Simulation summary

Compound; Space group; Case; Functional; Remark; Result
Hf4AlC2; Cmcm; -; r²SCAN; metallic, and in good metals electrons carry most of the heat; "κe (Wiedemann–Franz, 300 K) 22 W/m·K; B/G 1.47; longitudinal wave speed cL 5.31 km/s; vt 3.17 km/s; mean sound velocity vm 3.51 km/s; Debye temperature θD 415 K; minimum lattice thermal conductivity κ_min 1.0 W/m·K"
ScAl3; R-3m; -; r²SCAN; metallic, and in good metals electrons carry most of the heat; "κe (Wiedemann–Franz, 300 K) 51 W/m·K; B/G 1.33; longitudinal wave speed cL 7.74 km/s; vt 4.74 km/s; mean sound velocity vm 5.23 km/s; Debye temperature θD 604 K; minimum lattice thermal conductivity κ_min 1.4 W/m·K"
1T-TiTe2; P-3m1; at 300 K; r2SCAN+rVV10; "metallic, and in good metals electrons carry most of the heat; the lattice part leaves out scattering by electrons, so may be too high"; "charge-carrier thermal conductivity LσT at room temperature calculated with r²SCAN 8.3 W/m·K; phononic part of the thermal conductivity 8.4 W/m·K; isotopically pure lattice thermal conductivity 8.5 W/m·K; polycrystalline lattice thermal conductivity (100 nm grain size) 5.5 W/m·K; thermal diffusivity due to phonons 5.8 mm²/s; heat capacity at constant volume (Cv) 1.45 MJ/(m³ K); heat-capacity-weighted relative anharmonic linewidth (% of phonon frequency) 1.7"
Y3AlC3; Pmma; -; r2SCAN+rVV10; metallic, and in good metals electrons carry most of the heat; "charge-carrier thermal conductivity LσT at room temperature calculated with r²SCAN 22 W/m·K; B/G 1.61; longitudinal wave speed cL 6.09 km/s; vt 3.55 km/s; mean sound velocity vm 3.94 km/s; Debye temperature θD 449 K; minimum lattice thermal conductivity κ_min 1.1 W/m·K"
RuAuZn2; P4/mmm; -; r²SCAN; metallic, and in good metals electrons carry most of the heat; "κe (Wiedemann–Franz, 300 K) 120 W/m·K; B/G 2.30; longitudinal wave speed cL 4.72 km/s; vt 2.48 km/s; mean sound velocity vm 2.77 km/s; Debye temperature θD 340 K; minimum lattice thermal conductivity κ_min 0.92 W/m·K"
ZrTi2B6; P6/mmm; -; r²SCAN; metallic, and in good metals electrons carry most of the heat; "κe (Wiedemann–Franz, 300 K) 110 W/m·K; B/G 1.01; longitudinal wave speed cL 10.7 km/s; vt 7.02 km/s; mean sound velocity vm 7.70 km/s; Debye temperature θD 1095 K; minimum lattice thermal conductivity κ_min 3.2 W/m·K"
Heusler Co2HfSn; Fm-3m; -; r²SCAN; metallic, and in good metals electrons carry most of the heat; "electronic contribution to the thermal conductivity (WF law, PBEsol, 300 K) 27 W/m·K; B/G 1.84; longitudinal wave speed cL 5.08 km/s; vt 2.85 km/s; mean sound velocity vm 3.17 km/s; Debye temperature θD 383 K; minimum lattice thermal conductivity κ_min 0.98 W/m·K"
TaPd2Zn; P4/mmm; -; r²SCAN; metallic, and in good metals electrons carry most of the heat; "κe (Wiedemann–Franz, 300 K) 63 W/m·K; B/G 2.50; longitudinal wave speed cL 4.77 km/s; vt 2.44 km/s; mean sound velocity vm 2.73 km/s; Debye temperature θD 330 K; minimum lattice thermal conductivity κ_min 0.88 W/m·K"
La3AgN3; P4/mmm; -; r²SCAN; metallic, and in good metals electrons carry most of the heat; "κe (Wiedemann–Franz, 300 K) 20 W/m·K; B/G 1.91; longitudinal wave speed cL 5.24 km/s; vt 2.91 km/s; mean sound velocity vm 3.24 km/s; Debye temperature θD 364 K; minimum lattice thermal conductivity κ_min 0.88 W/m·K"
SrPt2Zn3; P6/mmm; -; r²SCAN; metallic, and in good metals electrons carry most of the heat; "κe (Wiedemann–Franz, 300 K) 62 W/m·K; B/G 2.50; longitudinal wave speed cL 3.97 km/s; vt 2.03 km/s; mean sound velocity vm 2.27 km/s; Debye temperature θD 257 K; minimum lattice thermal conductivity κ_min 0.64 W/m·K"
AuAl; P2_1/m; calculated at 300 K; r²SCAN; "metallic, and in good metals electrons carry most of the heat; the lattice part leaves out scattering by electrons, so may be too high"; "electronic contribution to the thermal conductivity (WF law, PBEsol, 300 K) 69 W/m·K; phononic part of the thermal conductivity 2.5 W/m·K; isotopically pure lattice thermal conductivity 2.5 W/m·K; polycrystalline lattice thermal conductivity (100 nm grain size) 1.8 W/m·K; thermal diffusivity due to phonons 1.1 mm²/s; heat capacity at constant volume (Cv) 2.27 MJ/(m³ K); heat-capacity-weighted relative anharmonic linewidth (% of phonon frequency) 3.5"